crystal & space group & system & theory & remark & result \\
\hline
Ag2CdSnSeS3 & Cm & electrons & HSE06 + SOC & - & S (300 K, doping 1e+18 cm⁻³) -256 uV/K; S (300 K, doping 1e+19 cm⁻³) -96 uV/K; S (300 K, doping 1e+20 cm⁻³) -27 uV/K \\
Ba2MgBi2 & Ibam & electrons & HSE06 + SOC & - & S (300 K, doping 1e+18 cm⁻³) -419 uV/K; S (300 K, doping 1e+19 cm⁻³) -230 uV/K; S (300 K, doping 1e+20 cm⁻³) -106 uV/K; S (300 K, doping 1e+21 cm⁻³) -42 uV/K \\
CuH10C10P2O2I & C2 & holes & r2SCAN + SOC & - & S (300 K, doping 1e+18 cm⁻³) 627 uV/K; S (300 K, doping 1e+19 cm⁻³) 429 uV/K; S (300 K, doping 1e+20 cm⁻³) 229 uV/K; S (300 K, doping 1e+21 cm⁻³) 21 uV/K \\
GaSnF$_{4}$ & No. 12 & electrons as charge carriers & r2SCAN + SOC & - & S (300 K, doping 1e+18 cm⁻³) -553 uV/K; S (300 K, doping 1e+19 cm⁻³) -359 uV/K; S (300 K, doping 1e+20 cm⁻³) -185 uV/K; S (300 K, doping 1e+21 cm⁻³) -57 uV/K \\
CaSnF$_{6}$ & No. 148 & electrons as charge carriers & HSE06 + SOC & - & S (300 K, doping 1e+18 cm⁻³) -449 uV/K; S (300 K, doping 1e+19 cm⁻³) -255 uV/K; S (300 K, doping 1e+20 cm⁻³) -94 uV/K; S (300 K, doping 1e+21 cm⁻³) -22 uV/K \\
γ-Zn$_{3}$(PO$_{4}$)$_{2}$ & - & hole transport & r2SCAN + SOC & - & S (300 K, doping 1e+18 cm⁻³) 642 uV/K; S (300 K, doping 1e+19 cm⁻³) 444 uV/K; S (300 K, doping 1e+20 cm⁻³) 252 uV/K; S (300 K, doping 1e+21 cm⁻³) 96 uV/K \\
BaRh$_{2}$Ge$_{2}$ & No. 139 & hole transport & r2SCAN + SOC & The undoped crystal's own electrons and holes change the coefficient by 10 μV/K or more up to 10²¹ per cm³ at 300 K, up to 10²¹ at 600 K and up to 10²¹ at 900 K, and the second set's often at heavier doping and lower temperature too. Those values, of which some even have their sign reversed, hang on the overlap, and on giving electrons and holes the same relaxation time. HSE06 gives these bands no gap & S (300 K, doping 1e+18 cm⁻³) -1 uV/K; S (300 K, doping 1e+19 cm⁻³) -1 uV/K; S (300 K, doping 1e+20 cm⁻³) -1 uV/K; S (300 K, doping 1e+21 cm⁻³) 1 uV/K \\
CaGa2P2 & P63/mmc & electrons & r2SCAN + SOC & The undoped crystal's own electrons and holes change the coefficient by 10 μV/K or more up to 10¹⁸ per cm³ at 600 K and up to 10¹⁹ at 900 K, and the second set's often at heavier doping and lower temperature too. Those values hang on the gap, and on giving electrons and holes the same relaxation time. r2SCAN usually makes a gap too narrow. HSE06 gives these bands a gap of 0.76 eV & S (300 K, doping 1e+18 cm⁻³) -550 uV/K; S (300 K, doping 1e+19 cm⁻³) -353 uV/K; S (300 K, doping 1e+20 cm⁻³) -170 uV/K; S (300 K, doping 1e+21 cm⁻³) -44 uV/K \\
C$_{8}$H$_{8}$BF$_{2}$LiN$_{2}$O$_{4}$ & No. 11 & hole transport & r2SCAN + SOC & The holes are so heavy that they may hop rather than move in bands, which the calculation assumes & S (300 K, doping 1e+18 cm⁻³) 767 uV/K; S (300 K, doping 1e+19 cm⁻³) 569 uV/K; S (300 K, doping 1e+20 cm⁻³) 370 uV/K; S (300 K, doping 1e+21 cm⁻³) 166 uV/K \\
In$_{2}$Te$_{3}$ & No. 44 & hole transport & HSE06 + SOC & - & S (300 K, doping 1e+18 cm⁻³) 465 uV/K; S (300 K, doping 1e+19 cm⁻³) 278 uV/K; S (300 K, doping 1e+20 cm⁻³) 128 uV/K; S (300 K, doping 1e+21 cm⁻³) 21 uV/K \\
Ge$_{2}$TeSe & No. 6 & hole transport & HSE06 + SOC & - & S (300 K, doping 1e+18 cm⁻³) 202 uV/K; S (300 K, doping 1e+19 cm⁻³) 97 uV/K; S (300 K, doping 1e+20 cm⁻³) 92 uV/K \\
Zr$_{3}$Pd$_{4}$As$_{4}$ & No. 6 & hole transport & r2SCAN + SOC & The undoped crystal's own electrons and holes change the coefficient by 10 μV/K or more up to 10²⁰ per cm³ at 300 K, up to 10²¹ at 600 K and up to 10²¹ at 900 K, and the second set's often at heavier doping and lower temperature too. Those values, of which some even have their sign reversed, hang on the overlap, and on giving electrons and holes the same relaxation time. r2SCAN can close a real gap. HSE06 gives these bands no gap & S (300 K, doping 1e+18 cm⁻³) -3 uV/K; S (300 K, doping 1e+19 cm⁻³) -3 uV/K; S (300 K, doping 1e+20 cm⁻³) 1 uV/K; S (300 K, doping 1e+21 cm⁻³) 27 uV/K \\
GaH$_{2}$P$_{3}$O$_{10}$·2H$_{2}$O & No. 13 & hole transport & r2SCAN + SOC & The holes are so heavy that they may hop rather than move in bands, which the calculation assumes & S (300 K, doping 1e+18 cm⁻³) 706 uV/K; S (300 K, doping 1e+19 cm⁻³) 507 uV/K; S (300 K, doping 1e+20 cm⁻³) 308 uV/K; S (300 K, doping 1e+21 cm⁻³) 109 uV/K \\
Na2NiO2 & Cmc21 & electrons & r2SCAN+U + SOC & - & S (300 K, doping 1e+18 cm⁻³) -780 uV/K; S (300 K, doping 1e+19 cm⁻³) -582 uV/K; S (300 K, doping 1e+20 cm⁻³) -384 uV/K; S (300 K, doping 1e+21 cm⁻³) -188 uV/K \\
Al2O3 & Pna21 & electrons & r2SCAN + SOC & - & S (300 K, doping 1e+18 cm⁻³) -373 uV/K; S (300 K, doping 1e+19 cm⁻³) -185 uV/K; S (300 K, doping 1e+20 cm⁻³) -55 uV/K \\
In$_{2}$Te$_{5}$(I) & No. 9 & hole transport & HSE06 + SOC & - & S (300 K, doping 1e+18 cm⁻³) 544 uV/K; S (300 K, doping 1e+19 cm⁻³) 348 uV/K; S (300 K, doping 1e+20 cm⁻³) 169 uV/K; S (300 K, doping 1e+21 cm⁻³) 41 uV/K \\